First-principles data

[r2SCAN] rock-salt TaC: transport spin polarization (negative if minority spins dominate) = 0.00 %, smallest unscreened plasma frequency for any polarisation direction = 8.48 eV, plasma frequency maximized over polarization directions = 8.48 eV, ρλ = 7.0 10⁻¹⁶ Ω m², ρ × λ (best axis) = 7.0 10⁻¹⁶ Ω m², resistivity–mean free path product along the least favorable axis = 7.0 10⁻¹⁶ Ω m²
[r2SCAN] Sr4GaSn3 in Pmm2: transport spin polarization (negative if minority spins dominate) = 0.00 %, smallest unscreened plasma frequency for any polarisation direction = 0.54 eV, plasma frequency maximized over polarization directions = 3.06 eV, ρλ = 56.0 10⁻¹⁶ Ω m², ρ × λ (best axis) = 28.1 10⁻¹⁶ Ω m², resistivity–mean free path product along the least favorable axis = 462.6 10⁻¹⁶ Ω m²
[r2SCAN] Ho2CuGe3 in P3m1: transport spin polarization (negative if minority spins dominate) = 0.00 %, smallest unscreened plasma frequency for any polarisation direction = 2.16 eV, plasma frequency maximized over polarization directions = 5.08 eV, ρλ = 19.7 10⁻¹⁶ Ω m², ρ × λ (best axis) = 14.8 10⁻¹⁶ Ω m², resistivity–mean free path product along the least favorable axis = 60.0 10⁻¹⁶ Ω m²